First-principles data

DFT (r2SCAN) predicts that GdV₆Sn₆ [P6/mmm] has a Sn 5s orbital occupancy per atom of 1.4, an E_F-referenced center of mass of the occupied Sn 5s partial DOS of -7.68 eV, a Sn 5p orbital occupancy per atom of 2.9 and an E_F-referenced center of mass of the occupied Sn 5p partial DOS of -2.96 eV.
DFT (r2SCAN) gives Sr2Ag4Zn5 [Fmmm] an Ag 4d orbital occupancy per atom of 9.9, an E_F-referenced center of mass of the occupied Ag 4d partial DOS of -5.21 eV, a Zn 3d orbital occupancy per atom of 10 and an E_F-referenced center of mass of the occupied Zn 3d partial DOS of -7.53 eV.
DFT (r2SCAN) predicts that Ta₅Co [Cmmm] has a Ta 5d orbital occupancy per atom of 4.1, an E_F-referenced center of mass of the occupied Ta 5d partial DOS of -2.00 eV, a Co 3d orbital occupancy per atom of 7.7 and an E_F-referenced center of mass of the occupied Co 3d partial DOS of -2.49 eV.
DFT (r2SCAN) predicts that Nd₂MgSnO₆ [P2₁/c] has a Nd 5d orbital occupancy per atom of 1.2, an occupied Nd 5d band center relative to the valence band maximum of -2.05 eV, a Sn 5s orbital occupancy per atom of 0.6, an occupied Sn 5s band center relative to the valence band maximum of -5.88 eV, a Sn 5p orbital occupancy per atom of 0.9 and an occupied Sn 5p band center relative to the valence band maximum of -3.25 eV.
DFT (r2SCAN) predicts that Mg₂IrPd [Fm-3m] has an Ir 5d orbital occupancy per atom of 8.7, an E_F-referenced center of mass of the occupied Ir 5d partial DOS of -1.87 eV, a Pd 4d orbital occupancy per atom of 9.6 and an E_F-referenced center of mass of the occupied Pd 4d partial DOS of -3.06 eV.
DFT (r2SCAN) predicts that KIn(SeO₄)₂ [R-3] has a Se 4p orbital occupancy per atom of 1.4, an occupied Se 4p band center relative to the valence band maximum of -5.07 eV, an O 2p orbital occupancy per atom of 4.9 and an occupied O 2p band center relative to the valence band maximum of -1.98 eV.
r²SCAN+rVV10 predicts that Cs2KMg2Br7 [I4/mmm] has a Cs 5p orbital occupancy per atom of 6.0, an occupied Cs 5p band center relative to the valence band maximum of -6.70 eV, a K 3p orbital occupancy per atom of 6.0, an occupied K 3p band center relative to the valence band maximum of -12.27 eV, a Br 4p orbital occupancy per atom of 5.8 and an occupied Br 4p band center relative to the valence band maximum of -1.34 eV.
DFT (r2SCAN) predicts that Nb₂MnSi₂ [P4/mbm] has a Nb 4d orbital occupancy per atom of 4.6, an E_F-referenced center of mass of the occupied Nb 4d partial DOS of -2.69 eV, a Mn 3d orbital occupancy per atom of 5.6, an E_F-referenced center of mass of the occupied Mn 3d partial DOS of -2.68 eV, a Si 3p orbital occupancy per atom of 2.8 and an E_F-referenced center of mass of the occupied Si 3p partial DOS of -4.12 eV.
r²SCAN+rVV10 gives KCu2VBr8 [P-1] a K 3p orbital occupancy per atom of 6.0, an occupied K 3p band center relative to the valence band maximum of -13.05 eV, a Cu 3d orbital occupancy per atom of 9.6, an occupied Cu 3d band center relative to the valence band maximum of -1.65 eV, a V 3d orbital occupancy per atom of 3.5 and an occupied V 3d band center relative to the valence band maximum of -2.60 eV.
DFT (r2SCAN) predicts that Hf₃Zr₃CoGa₂ [P-62m] has a Hf 5d orbital occupancy per atom of 3.0, an E_F-referenced center of mass of the occupied Hf 5d partial DOS of -1.71 eV, a Zr 4d orbital occupancy per atom of 3.1, an E_F-referenced center of mass of the occupied Zr 4d partial DOS of -1.43 eV, a Co 3d orbital occupancy per atom of 7.9 and an E_F-referenced center of mass of the occupied Co 3d partial DOS of -2.12 eV.
DFT (r2SCAN) predicts that Rb₂KInF₆ [Fm-3m] has an In 5p orbital occupancy per atom of 0.5, an occupied In 5p band center relative to the valence band maximum of -1.86 eV, a F 2p orbital occupancy per atom of 5.7 and an occupied F 2p band center relative to the valence band maximum of -0.80 eV.
DFT (r2SCAN) gives V4MoRu3 [Pmmm] a V 3d orbital occupancy per atom of 3.8, an E_F-referenced center of mass of the occupied V 3d partial DOS of -2.64 eV, a Mo 4d orbital occupancy per atom of 5.4, an E_F-referenced center of mass of the occupied Mo 4d partial DOS of -2.80 eV, a Ru 4d orbital occupancy per atom of 7.3 and an E_F-referenced center of mass of the occupied Ru 4d partial DOS of -3.52 eV.
r²SCAN+U gives TlCdMoF₆ [P-31c] a Tl 6s orbital occupancy per atom of 1.9, an occupied Tl 6s band center relative to the valence band maximum of -2.78 eV, a Tl 6p orbital occupancy per atom of 0.3, an occupied Tl 6p band center relative to the valence band maximum of -4.42 eV, a Cd 4d orbital occupancy per atom of 10 and an occupied Cd 4d band center relative to the valence band maximum of -7.28 eV.
DFT (r2SCAN) predicts that Sc₃Au₄Zn₂ [C2/m] has a Sc 3d orbital occupancy per atom of 2.0, an E_F-referenced center of mass of the occupied Sc 3d partial DOS of -2.43 eV, an Au 5d orbital occupancy per atom of 9.6, an E_F-referenced center of mass of the occupied Au 5d partial DOS of -5.17 eV, a Zn 3d orbital occupancy per atom of 10 and an E_F-referenced center of mass of the occupied Zn 3d partial DOS of -7.60 eV.
DFT (r2SCAN) predicts that Sr₂Au₂In [P4/mbm] has an Au 5d orbital occupancy per atom of 9.8, an E_F-referenced center of mass of the occupied Au 5d partial DOS of -4.67 eV, an In 5s orbital occupancy per atom of 1.7, an E_F-referenced center of mass of the occupied In 5s partial DOS of -5.06 eV, an In 5p orbital occupancy per atom of 2.7 and an E_F-referenced center of mass of the occupied In 5p partial DOS of -1.66 eV.
DFT (r2SCAN) predicts that Sc₂HfGe₂ [P4/mbm] has a Ge 4p orbital occupancy per atom of 3.2 and an E_F-referenced center of mass of the occupied Ge 4p partial DOS of -2.58 eV.
DFT (r2SCAN) gives Co₃Rh₃Pt₂ [Pmmm] a Co 3d orbital occupancy per atom of 7.6, an E_F-referenced center of mass of the occupied Co 3d partial DOS of -2.84 eV, a Rh 4d orbital occupancy per atom of 8.3, an E_F-referenced center of mass of the occupied Rh 4d partial DOS of -2.90 eV, a Pt 5d orbital occupancy per atom of 9.0 and an E_F-referenced center of mass of the occupied Pt 5d partial DOS of -3.76 eV.
r²SCAN+U predicts that Ca₂CoScO₆ [P2₁/c] has a Co 3d orbital occupancy per atom of 6.7, an occupied Co 3d band center relative to the valence band maximum of -4.65 eV, a Sc 3d orbital occupancy per atom of 1.3, an occupied Sc 3d band center relative to the valence band maximum of -2.47 eV, an O 2p orbital occupancy per atom of 5.0 and an occupied O 2p band center relative to the valence band maximum of -1.88 eV.
r²SCAN+U gives SrFeTeO₆ [C2] an O 2p orbital occupancy per atom of 5.0 and an occupied O 2p band center relative to the valence band maximum of -2.79 eV.
DFT (r2SCAN) gives Y₂RuAl₃ [P6₃/mmc] an Y 4d orbital occupancy per atom of 2.1, an E_F-referenced center of mass of the occupied Y 4d partial DOS of -2.07 eV, a Ru 4d orbital occupancy per atom of 7.5, an E_F-referenced center of mass of the occupied Ru 4d partial DOS of -1.98 eV, an Al 3p orbital occupancy per atom of 2.3 and an E_F-referenced center of mass of the occupied Al 3p partial DOS of -2.82 eV.
DFT (r2SCAN) gives MgPt₇Sb₂ [I4/mmm] a Pt 5d orbital occupancy per atom of 9.1, an E_F-referenced center of mass of the occupied Pt 5d partial DOS of -3.27 eV, a Sb 5s orbital occupancy per atom of 1.6, an E_F-referenced center of mass of the occupied Sb 5s partial DOS of -10.44 eV, a Sb 5p orbital occupancy per atom of 3.2 and an E_F-referenced center of mass of the occupied Sb 5p partial DOS of -4.79 eV.
r²SCAN+rVV10 gives C₂₆H₂₀N₆ [P-1] a C 2p orbital occupancy per atom of 2.6, an occupied C 2p band center relative to the valence band maximum of -6.29 eV, a H 1s orbital occupancy per atom of 0.6, an occupied H 1s band center relative to the valence band maximum of -7.39 eV, a N 2p orbital occupancy per atom of 3.2 and an occupied N 2p band center relative to the valence band maximum of -5.05 eV.
DFT (r2SCAN) gives Cs₂Cr₄O₁₃ [P2₁/c] a Cs 5p orbital occupancy per atom of 6.0, an occupied Cs 5p band center relative to the valence band maximum of -5.44 eV, a Cr 3d orbital occupancy per atom of 3.9, an occupied Cr 3d band center relative to the valence band maximum of -3.80 eV, an O 2p orbital occupancy per atom of 4.6 and an occupied O 2p band center relative to the valence band maximum of -2.36 eV.
r²SCAN+U predicts that SrLaMo2O8 [I-4] has a La 5d orbital occupancy per atom of 1.1, an occupied La 5d band center relative to the valence band maximum of -5.23 eV, a La 4f orbital occupancy per atom of 0.2, an occupied La 4f band center relative to the valence band maximum of -4.19 eV, a Mo 4d orbital occupancy per atom of 3.5 and an occupied Mo 4d band center relative to the valence band maximum of -6.06 eV.